Simulation summary

orthorhombic AuNa$_{3}$ (Cmme, no. 67); DFT-PBEsol; unit cell volume: 451.4 Å³; number of formula units Z: 4
tetragonal GaCd$_{2}$AgSe$_{4}$ (I$\bar{4}$2m, no. 121); r²SCAN+rVV10; volume of the unit cell (16 atoms): 422.6 Å³
Mg3HgS4 (Cmmm); HISS; cell volume V: 294.8 Å³; number of formula units Z: 2
vacancy-ordered double perovskite rubidium hafnium chloride; DFT-PBE; volume of the unit cell: 1140 Å³; number of atoms in the cell: 36
orthorhombic CdSn$_{3}$O$_{4}$ (Amm2, no. 38); r²SCAN+rVV10; cell volume: 268.1 Å³; number of atoms in the cell: 16
tetragonal GaBiO$_{2}$S (P4mm, no. 99); SevenNet-l3i5 (machine-learned potential); volume of the unit cell: 82.57 Å³; number of atoms in the cell: 5
rhombohedral Ga$_{2}$Ta$_{5}$C$_{3}$ (R$\bar{3}$m, no. 166); DFT (r2SCAN); volume of the conventional unit cell (hexagonal axes): 407.0 Å³; number of formula units Z: 3
orthorhombic GaZn$_{2}$O$_{2}$N (Cmc2$_{1}$, no. 36); r²SCANh; conventional cell volume: 277.9 Å³; number of atoms in the cell: 24
trigonal Al$_{2}$Sc$_{3}$InN$_{6}$ (P3m1, no. 156); PET-MAD-S 1.6 (machine-learned potential); unit cell volume (12 atoms): 158.4 Å³
hexagonal Ga$_{4}$TiBa (P6/mmm, no. 191); PET-OMat-S (machine-learned potential); unit cell volume: 133.2 Å³; number of formula units Z: 1; volume per atom: 22.19 Å³
orthorhombic BeLi$_{2}$Ge (Imm2, no. 44); hybrid DFT (HSE06); cell volume: 97.83 Å³; number of formula units Z: 2
orthorhombic Pt$_{12}$Co$_{5}$Fe (Cmmm, no. 65); DFT (r2SCAN); unit cell volume: 507.6 Å³; number of formula units Z: 2